Computed values

MACE-MPA-0 (machine-learned potential) predicts that GaPO4 (I-4) has a cell volume of 192.2 Å³, a number of formula units Z of 2 and a volume per atom of 16.02 Å³.
PET-MAD-S 1.6 (machine-learned potential) predicts that LiIn3As2S2 (P-4m2) has a cell volume (8 atoms) of 203.9 Å³.
PET-OMat-S (machine-learned potential) predicts that cubic ZIS (Fd-3m) has a volume of the conventional unit cell of 1239 Å³, a number of atoms in the cell of 56 and a volume per atom of 22.12 Å³.
DFT-PBEsol gives K3Cu3P2 (R-3m) a cell volume (hexagonal axes) of 538.4 Å³ and a number of formula units Z of 3.
MACE-MPA-0 (machine-learned potential) predicts that LiH2AlCO5 (Imma) has a cell volume of 378.0 Å³ and a number of formula units Z of 4.
DFT (r2SCAN) predicts that Rh2Sn6Ge (P-3m1) has a unit cell volume (Z = 2) of 435.8 Å³ and a volume per atom of 24.21 Å³.
DFT (r2SCAN) gives MnRu3Al4 (I4/mmm) a unit cell volume (Z = 2) of 215.2 Å³.
TM predicts that HfPt2 (Fmmm) has a cell volume V (Z = 4) of 201.9 Å³.
DFT (r2SCAN) predicts that M-dysprosium tantalate has a cell volume of 293.0 Å³ and a number of atoms in the cell of 24.
DFT-PBE predicts that InCoO3 (P63/mmc) has a conventional cell volume of 114.5 Å³ and a number of atoms in the cell of 10.
DFT-PBEsol gives CuAgCdSnSSe3 (P1) a unit cell volume of 197.0 Å³ and a number of atoms in the cell of 8.
DFT-PBEsol gives In2AsP (P4/mmm) a cell volume of 85.58 Å³ and a number of formula units Z of 1.